| Crystal | Space group | Case | Theory | Remark | Result |
|---|---|---|---|---|---|
| L12 Fe3Pt | Pm-3m | +1.5% biaxial strain in the (111) plane | r2SCAN meta-GGA | - | min. optical phonon freq. at Γ (imag. as negative) 137.3 cm^-1 |
| monoclinic Ga1 In2 Sn3 Sr2 Zn2 | No. 5 | - | r2SCAN meta-GGA | - | min. optical phonon freq. at Γ (imag. as negative) 23.99 cm^-1 |
| rhombohedral Cu1 O2 Pd1 | No. 166 | - | HSE06 hybrid DFT | doubtful: the run may have ended in a false, metastable or unconverged electronic or spin state | min. optical phonon freq. at Γ (imag. as negative) -507.3 cm^-1 |
| ZrCu2Pb2 | I4/mmm | on the lattice of ZrCu2Ge2 | MACE-MPA-0 (machine-learned potential) | - | min. optical phonon freq. at Γ (imag. as negative) -58.81 cm^-1 |
| tetragonal Cs2 I4 Se1 | No. 139 | (001) biaxial strain, ε = +1.2% | DFT (PBEsol) | - | min. optical phonon freq. at Γ (imag. as negative) 15.06 cm^-1; mean electronic dielectric constant ε$_{∞}$ 3.933; n$_{∞}$ (orientational average) 1.983 |
| tetragonal Ba2 H4 Pd1 | No. 139 | - | DFT (PBEsol) | - | min. optical phonon freq. at Γ (imag. as negative) 68.92 cm^-1 |
| HgZn3STe3 | R3m | on the lattice of HgCd3STe3 | PET-OMAD-S+D3(BJ) (machine-learned potential) | - | min. optical phonon freq. at Γ (imag. as negative) 24.70 cm^-1 |
| KAgZn3O4 | Cm | +0.8% biaxial strain in the (010) plane | r2SCAN meta-GGA | - | min. optical phonon freq. at Γ (imag. as negative) -43.27 cm^-1 |
| tetragonal Hf1 Sb1 Ti2 | No. 123 | - | DFT (PBEsol) | - | min. optical phonon freq. at Γ (imag. as negative) 117.3 cm^-1; basal-plane resistivity due to electron-phonon scattering at room temperature 66.45 uOhm cm; ρ$_{ph}$(300 K) along c 53.98 uOhm cm; e-ph coupling constant 0.569; electron mean free path (EMFP) at room temperature 2.307 nm |
| monoclinic CuF$_{3}$ (copper(III) fluoride) | No. 12 | (001)-plane biaxial strain: -2.4%, cell clamped out of plane | rVV10 | - | min. optical phonon freq. at Γ (imag. as negative) 152.3 cm^-1 |
| Cu3Au-type Ni$_{3}$Sn | - | - | PET-OMat-S (machine-learned potential) | - | min. optical phonon freq. at Γ (imag. as negative) 139.4 cm^-1 |
| KLiSe | P4/nmm | - | DFT (PBEsol) | - | min. optical phonon freq. at Γ (imag. as negative) 91.34 cm^-1; average lattice thermal conductivity at room temperature 3.502 W/(m K); κ$_{L}$ perpendicular to c at room temperature 4.208 W/(m K); c-axis component of the lattice thermal conductivity tensor at room temperature 2.091 W/(m K); isotropic average of the lattice thermal conductivity tensor at room temperature in the absence of isotopic disorder 3.691 W/(m K) |
| trigonal Co2 P2 Zr1 | No. 164 | uniaxial [11$\bar{2}$0] strain of +2% | MACE-MPA-0 (machine-learned potential) | - | min. optical phonon freq. at Γ (imag. as negative) 141.4 cm^-1 |
| monoclinic Al3 As3 In1 Sb1 | No. 6 | - | MACE-MPA-0 (machine-learned potential) | - | min. optical phonon freq. at Γ (imag. as negative) 50.17 cm^-1 |
| cubic Li1 Rh1 Sn1 Ti1 | No. 216 | - | PET-OMAD-S+D3(BJ) (machine-learned potential) | - | min. optical phonon freq. at Γ (imag. as negative) 198.0 cm^-1 |
| tetragonal Fe2 Pd1 Pt1 | No. 123 | - | SevenNet-l3i5 (machine-learned potential) | - | min. optical phonon freq. at Γ (imag. as negative) -73.54 cm^-1 |
| tetragonal Al1 In2 La1 | No. 123 | - | PET-OMAD-S (machine-learned potential) | - | min. optical phonon freq. at Γ (imag. as negative) 80.84 cm^-1 |
| cubic Ba1 F6 Te1 | No. 225 | - | SevenNet-0 (machine-learned potential) | - | min. optical phonon freq. at Γ (imag. as negative) -131.7 cm^-1 |
| tetragonal N1 O2 Sr1 Ta1 | No. 99 | - | DFT (PBEsol) | - | min. optical phonon freq. at Γ (imag. as negative) 102.9 cm^-1 |
| rhombohedral Sc1 Se2 Zn1 | No. 166 | - | HISS | - | min. optical phonon freq. at Γ (imag. as negative) 57.60 cm^-1 |
| trigonal Cd2 S2 Te1 Zn1 | No. 156 | - | BEEF-vdW | - | min. optical phonon freq. at Γ (imag. as negative) 30.33 cm^-1 |
| hexagonal Cu2 Ga2 Sc1 Zr1 | No. 187 | - | PET-MAD-S 1.6 (machine-learned potential) | - | min. optical phonon freq. at Γ (imag. as negative) 115.3 cm^-1 |
| Gd2BiO2 | I4/mmm | +1% biaxial strain in the (001) plane | CHGNet 0.3.0 (machine-learned potential) | - | min. optical phonon freq. at Γ (imag. as negative) 28.31 cm^-1 |
| triclinic Al1 As1 Ga1 In2 Sb3 | No. 1 | (001) biaxial strain, ε = -1% | DFT (PBEsol) | - | min. optical phonon freq. at Γ (imag. as negative) 44.26 cm^-1 |